According to r2SCAN+U shifted to the HSE06 gap, monoclinic Ca3Mn2WO9 (No. 14) has a theoretical E_onset − E_g of 0.55 eV, an optical absorption edge at 10 μm⁻¹ (direct transitions only) of 1.84 eV, a direct absorption coefficient at 589 nm of 13 per μm and an ideal solar cell efficiency for a 0.5 μm thick absorber with direct absorption only of 17.3 %.
According to r2SCAN+U shifted to the HSE06 gap, triclinic SrIn2UBr8 (No. 2) has a theoretical E_onset − E_g of 0.04 eV, an optical absorption edge at 10 μm⁻¹ (direct transitions only) of 4.59 eV, a direct absorption coefficient at 589 nm of 0.00 per μm and an ideal solar cell efficiency for a 0.5 μm thick absorber with direct absorption only of 15.0 %.
According to r2SCAN+rVV10 shifted to the HSE06 gap, monoclinic Rb4AgAuSb2 (No. 12) has a theoretical E_onset − E_g of 0.50 eV, an optical absorption edge at 10 μm⁻¹ (direct transitions only) of 2.38 eV, a direct absorption coefficient at 589 nm of 0.54 per μm and an ideal solar cell efficiency for a 0.5 μm thick absorber with direct absorption only of 18.2 %.
At the r2SCAN shifted to the HSE06 gap level, PdTeO4 (P21/c) shows a theoretical E_onset − E_g of 0.09 eV, an optical absorption edge at 10 μm⁻¹ (direct transitions only) of 1.88 eV, a direct absorption coefficient at 589 nm of 28 per μm and an ideal solar cell efficiency for a 0.5 μm thick absorber with direct absorption only of 29.9 %.
At the r2SCAN shifted to the HSE06 gap level, monoclinic Ca2AgPuO6 (No. 12) shows a theoretical E_onset − E_g of 0.09 eV, an optical absorption edge at 10 μm⁻¹ (direct transitions only) of 1.80 eV, a direct absorption coefficient at 589 nm of 19 per μm and an ideal solar cell efficiency for a 0.5 μm thick absorber with direct absorption only of 26.5 %.
At the r2SCAN shifted to the HSE06 gap level, rhombohedral Rb2RhU3O12 (No. 166) shows a theoretical E_onset − E_g of 0.00 eV, an optical absorption edge at 10 μm⁻¹ (direct transitions only) of 1.60 eV, a direct absorption coefficient at 589 nm of 0.54 per μm and an ideal solar cell efficiency for a 0.5 μm thick absorber with direct absorption only of 28.3 %.
According to r2SCAN+rVV10 shifted to the HSE06 gap, BaCa2PuCl8 (P2/m) has a theoretical E_onset − E_g of 0.06 eV, a direct absorption coefficient at 589 nm of 4.0 per μm and an ideal solar cell efficiency for a 0.5 μm thick absorber with direct absorption only of 27.9 %.
At the r2SCAN+U shifted to the HSE06 gap level, LiAc3Cr2O9 (C2) shows a theoretical E_onset − E_g of 0.05 eV, an optical absorption edge at 10 μm⁻¹ (direct transitions only) of 2.76 eV, a direct absorption coefficient at 589 nm of 0.00 per μm and an ideal solar cell efficiency for a 0.5 μm thick absorber with direct absorption only of 7.8 %.
According to r2SCAN+rVV10 shifted to the HSE06 gap, CaAl2Si2-type BaMg2As2 (No. 164) has a theoretical E_onset − E_g of 0.57 eV, an optical absorption edge at 10 μm⁻¹ (direct transitions only) of 2.32 eV, a direct absorption coefficient at 589 nm of 0.00 per μm and an ideal solar cell efficiency for a 0.5 μm thick absorber with direct absorption only of 12.5 %.
According to r2SCAN+rVV10 shifted to the HSE06 gap, orthorhombic Rb2PdBi2 (No. 63) has a theoretical E_onset − E_g of 0.22 eV, a direct absorption coefficient at 589 nm of 45 per μm and an ideal solar cell efficiency for a 0.5 μm thick absorber with direct absorption only of 22.8 %.
At the r2SCAN+rVV10 shifted to the HSE06 gap level, orthorhombic CsBa2US5 (No. 71) shows a theoretical E_onset − E_g of 0.29 eV, an optical absorption edge at 10 μm⁻¹ (direct transitions only) of 2.99 eV, a direct absorption coefficient at 589 nm of 0.00 per μm and an ideal solar cell efficiency for a 0.5 μm thick absorber with direct absorption only of 10.8 %.
According to r2SCAN+rVV10 shifted to the HSE06 gap, monoclinic Tl2LaYSe4 (No. 10) has a theoretical E_onset − E_g of 0.97 eV, an optical absorption edge at 10 μm⁻¹ (direct transitions only) of 3.43 eV, a direct absorption coefficient at 589 nm of 0.018 per μm and an ideal solar cell efficiency for a 0.5 μm thick absorber with direct absorption only of 5.6 %.